First-principles data

Q: What does r2SCAN+rVV10 give for HoAgBi2 in No. 129?
A: The cell volume V (Z = 2) is 204.3 Å³.

Task: estimate the MS-PBEl result for Cd3Hg2SSe4 in No. 160.
Answer: unit cell volume (hexagonal axes) 867.7 Å³ and number of formula units Z 3

Task: estimate the GGA-PBEsol result for InAl3GaP3As2 in No. 8.
Answer: unit cell volume (20 atoms) 445.5 Å³

Q: What does MACE-MPA-0 (machine-learned potential) give for EuC2 in No. 139?
A: The unit cell volume (Z = 2) is 103.0 Å³ and the volume per atom is 17.17 Å³.